1. Li4SiGeO6 (Cm): GGA-PBEsol volume of the unit cell 245.4 Å³, number of formula units Z 2
2. CI2Y2 (R-3m, #166): rVV10 unit cell volume (hexagonal axes, 15 atoms) 411.6 Å³
3. AgCd2InS4 (Cm, #8): r2SCAN+rVV10 cell volume 394.4 Å³, number of formula units Z 2
4. In2Sn (Fm-3m): GGA-PBE unit cell volume (Z = 4) 383.5 Å³, volume per atom 31.96 Å³
5. wurtzite ZnSe (P63mc): r2SCAN+D3(BJ) unit-cell volume 89.52 Å³, number of formula units Z 2
6. AgAlGaLiS4 (I-4, #82): HSE unit cell volume 332.4 Å³, number of atoms in the cell 16, volume per atom 20.77 Å³
7. BiLuOS2 (P4/nmm, #129): rev-vdW-DF2 unit-cell volume 209.6 Å³, number of formula units Z 2
8. Al3In3Rb4 (Imm2, #44): GGA-PBEsol unit cell volume 684.7 Å³, number of atoms in the cell 20, volume per atom 34.23 Å³
9. GeW7 (Pm-3, #200): rVV10 unit cell volume (8 atoms) 131.0 Å³
10. RbAmPS4 (P21/m): r2SCAN+rVV10 cell volume 356.3 Å³, number of atoms in the cell 14
11. GaSn2I5 (I4/mcm): r2SCAN+rVV10 unit cell volume (32 atoms) 1138 Å³
12. Cs3KMo2S8 (P-3m1, #164): r2SCAN+rVV10 conventional cell volume (14 atoms) 462.4 Å³